DFT results

- chalcopyrite silver aluminum sulfide (I-42d): r2SCAN elastic stiffness constant C11 92.0 GPa, elastic stiffness constant C12 60.8 GPa, elastic stiffness constant C13 61.2 GPa, elastic stiffness constant C33 82.7 GPa, elastic stiffness constant C44 24.5 GPa, elastic stiffness constant C66 32.1 GPa
- La4As2PTe (P2/m): r2SCAN+rVV10 intraband plasma frequency 3.29 eV, rms Fermi velocity ⟨v_F²⟩^(1/2) 6.95 ×10⁵ m/s, ρ_0λ product 31.7 ×10⁻¹⁶ Ω m², ω_p,min 3.19 eV, highest plasma frequency ω_p in any direction 3.40 eV, product of bulk resistivity and mean free path (ρ_0λ) along the optimal axis 30.2 ×10⁻¹⁶ Ω m²
- ScZrTi2P2 (I4mm): r2SCAN highest spin moment in any atom-centred sphere 0.39 μ_B
- NiPt2 (I4/mmm): EAM (force field) lowest ω_opt(Γ) (< 0 if imaginary) 91.54 cm-1
- Sr2YCu2AlO7 (Ima2): r2SCAN square root of the a-axis mean-square displacement of Sr at 298 K 0.077 Å, root mean square displacement (RMSD) of Sr along the crystallographic b axis at 298 K 0.091 Å, root-mean-square displacement of strontium along the c axis at 298 K 0.092 Å, square root of the a-axis mean-square displacement of Y at 298 K 0.071 Å, root mean square displacement (RMSD) of Y along the crystallographic b axis at 298 K 0.069 Å, root-mean-square displacement of yttrium along the c axis at 298 K 0.067 Å
- LiMo2O5(AsO4) (Pmmn), n-type carriers: r2SCAN + SOC S (300 K, doping 1e+18 cm⁻³) -668 μV/K, S (300 K, doping 1e+19 cm⁻³) -470 μV/K, S (300 K, doping 1e+20 cm⁻³) -273 μV/K, S (300 K, doping 1e+21 cm⁻³) -92 μV/K
- La3YAs4 (Cmmm): PBEsol (remark: without LO-TO splitting) ω_max(Γ) 180 cm-1
- La2CuAu2 (C2/m): r2SCAN shear modulus 13.3 GPa, Young's modulus 37.4 GPa, Poisson ratio (ν) 0.40, density 9.88 g/cm³, incompressibility K 60.6 GPa, universal anisotropy index (5G_V/G_R + K_V/K_R − 6) 1.1
- amorphous Y0.7Zr0.3O1.65 on GaN: r2SCAN with hybrid band edges (remark: a learned potential made the glass; this method failed a lab check: barrier for electrons) conduction-edge offset (insulator minus the semiconductor) 1.607 eV
- BiSeI (bismuth selenoiodide) (P21/m): r2SCAN+rVV10 m_h* (DOS) 3.8 mₑ, valence band effective density of states N_v at 300 K 1.8e+20 per cm³, energy spacing of the two uppermost valence bands 0.16 eV
- Ge2TeSe (Pmc21), (013) surface: r2SCAN+rVV10 γ_surf 0.34 J/m2
- YbClF (P4/nmm), at 600 K: r2SCAN median velocity of phonons carrying heat along the best-conducting direction 1.6 km s⁻¹, median τ of heat-carrying phonons along the κ_max direction 2.2 ps
- InVI2F (P4/mmm): r2SCAN+U+rVV10 mean atomic volume 27.2 Å³/atom
- NiSi (nickel monosilicide) (Pmmn), T = 300 K: r2SCAN (remark: metallic, and in good metals electrons carry most of the heat; the lattice part leaves out scattering by electrons, so may be too high) electronic heat conductivity λ_e at 300 K by the Wiedemann–Franz–Lorenz law 76 W/m·K, a-axis κ_ph within one 100 nm crystallite 8.8 W/m·K, κ_L ∥ b (within one 100 nm grain) 10 W/m·K, c-axis lattice thermal conductivity of a single 100 nm grain 12 W/m·K
- Tl2Cr2VSe6 (C2/m): r2SCAN DOS(E_F) (with SOC) 0.27 per eV per atom
- Sc4Ir3Zn (R-3m): r2SCAN (remark: metallic, and in good metals electrons carry most of the heat) B/G 2.41, v_l 4.81 km s⁻¹, sound velocity v_T (shear mode) 2.49 km s⁻¹, average sound speed v_avg 2.78 km s⁻¹, Debye temperature (Θ_D) 323 K, glass limit of κ_lat 0.83 W/m·K
- Ba12Sr6Mg (R-3): r2SCAN formation energy from the elements 0.03 eV per atom
- Sc4C2F3 (P-3m1): r2SCAN+rVV10 reflectivity (450 nm) 24 %, reflectivity (550 nm) 27 %, reflectivity (633 nm) 21 %, reflectivity (650 nm) 18 %
- Sm4Ge3S12 (R3c): r2SCAN effective mass of electrons in the (001) plane 4.4 mₑ, m_e*[001] 2.2 mₑ
- Na3Al(HPO4)(PO4)(OH) (C2/m): r2SCAN vibrational free energy at 50 K 111 meV per atom, vibrational free energy at 100 K 110 meV per atom, vibrational free energy at 200 K 103 meV per atom, vibrational free energy at 298 K 90 meV per atom, vibrational free energy at 600 K 18 meV per atom, vibrational free energy at 1000 K -125 meV per atom
- La2RhPtZn4 (Amm2): r2SCAN PDOS(E_F) of lanthanum 5d orbitals per eV per atom of La 0.71, PDOS(E_F) of lanthanum 4f orbitals per eV per atom of La 0.11, PDOS(E_F) of rhodium 4d orbitals per eV per atom of Rh 0.33, PDOS(E_F) of platinum 5d orbitals per eV per atom of Pt 0.13, PDOS(E_F) of zinc 3d orbitals per eV per atom of Zn 0.008
- Na4InBr5 (I4/m): HSE06 calculated minimum direct band gap 3.382 eV, hole effective mass (harmonic mean over directions) 0.525 mₑ
- Ag6ZnSn (P-1): r2SCAN DOS(E_F) (with SOC) 0.25 per eV per atom
- V6WMo5 (Immm): r2SCAN reflectivity (450 nm) 56 %, reflectivity (550 nm) 59 %, reflectivity (633 nm) 59 %, reflectivity (650 nm) 59 %